tetragonal TaNb5W4 (P4/mmm)
functional: r2SCAN
unit cell volume: 170.4 Å³
number of formula units Z: 1

NbVOF5 (P1)
functional: r2SCAN+U
unit-cell volume: 105.5 Å³
number of formula units Z: 1

monoclinic Ge4S5Se3 (Pm)
functional: HSE06+D3(BJ)
cell volume V: 237.6 Å³
number of formula units Z: 1

HoAu2 (Imma)
functional: PBE
volume of the unit cell (12 atoms): 261.6 Å³

La3Te4 (I-43d)
functional: revTPSS
volume of the unit cell (28 atoms): 889.0 Å³

Heusler FeCo2Ge (Fm-3m)
functional: SevenNet-0 (machine-learned potential)
volume of the unit cell (16 atoms): 188.5 Å³

Pd3IrCo12 (P-6m2)
functional: PBEsol
unit-cell volume: 186.0 Å³
number of formula units Z: 1
volume per atom: 11.63 Å³

orthorhombic Ni2Au2In3Sn (Pmm2)
functional: PET-OMat-S (machine-learned potential)
unit cell volume (8 atoms): 153.9 Å³
volume per atom: 19.23 Å³

orthorhombic Zr2Ni2In (Cmmm)
functional: PBEsol
unit-cell volume: 172.1 Å³
number of formula units Z: 2
volume per atom: 17.21 Å³

monoclinic Sc8Ni2Pt (C2/m)
functional: r2SCAN
unit-cell volume: 437.8 Å³
number of atoms in the cell: 22
volume per atom: 19.90 Å³

TaCl3Br (C2/m)
functional: LDA
volume of the unit cell (20 atoms): 463.1 Å³
volume per atom: 23.15 Å³

cubic plumbous fluoride
functional: BLYP
unit cell volume (12 atoms): 225.8 Å³